DFT results

* Cu2Y2SeS3 (P-1): r2SCAN+D4 cell volume V (16 atoms) 302.7 Å³
* YCu (Pm-3m): PET-OMat-S (machine-learned potential) cell volume V (2 atoms) 41.82 Å³, volume per atom 20.91 Å³
* manganese germanium nitride (R-3m): PBEsol (remark: not the ground state) cell volume V (hexagonal axes, 12 atoms) 124.6 Å³
* Ni2W (Immm): HSE06 cell volume V (Z = 2) 72.10 Å³
* Tl2Sb2SeS3 (P-1): r²SCAN cell volume V 475.7 Å³, number of formula units Z 2
* V6PdPtSi2Ge2 (Pm): r²SCAN cell volume V 164.7 Å³, number of atoms in the cell 12
* Cs2C14As3 (P-1): r2SCAN+rVV10 cell volume V (38 atoms) 748.2 Å³
* AuAgLi2As4 (P1): PBEsol cell volume V (Z = 1) 156.4 Å³, volume per atom 19.55 Å³
* In2Pb (Fd-3m): PET-OMat-S (machine-learned potential) cell volume V (24 atoms) 709.1 Å³
* Ca(BH4)2 (P42/m): r²SCAN cell volume V (22 atoms) 195.4 Å³
* D019 GaFe3: PET-OMat-S (machine-learned potential) cell volume V (Z = 2) 97.37 Å³
* Sc2NbB5 (Cmcm): r²SCAN cell volume V 330.6 Å³, number of atoms in the cell 32
* InTl2NaSe4 (I422): r²SCAN cell volume V (Z = 2) 436.8 Å³, volume per atom 27.30 Å³
* hexagonal barium titanium trisulfide (P63/mmc): LDA cell volume V (Z = 2) 213.2 Å³
* V8Nb3S21 (P-3): r²SCAN cell volume V 1222 Å³, number of atoms in the cell 64
* SrIn2O4 (Fd-3m): r²SCAN cell volume V 849.5 Å³, number of atoms in the cell 56
* Li4O3 (P-6m2): r²SCAN cell volume V 55.79 Å³, number of formula units Z 1, volume per atom 7.970 Å³
* Cu3Au4Ru (Pmmm): HSE06 cell volume V (Z = 1) 120.4 Å³
* wurtsalt ZnZrN2 (P3m1): r2SCAN+rVV10 cell volume V 48.76 Å³, number of formula units Z 1
* GaZr4SiC2 (P-6m2): HSE03 cell volume V (8 atoms) 131.8 Å³
* Tl4AuNiLa (Pnma): PBE cell volume V 681.5 Å³, number of formula units Z 4, volume per atom 24.34 Å³
* Sn3AgAu3 (R-3): HSE06 cell volume V (hexagonal axes, Z = 6) 995.2 Å³
* Fe3CrAs3 (C2/m): r2SCAN+rVV10 cell volume V (140 atoms) 2082 Å³
* CrCa2O4 (I4/mmm): MACE-MPA-0 (machine-learned potential) cell volume V (Z = 2) 170.7 Å³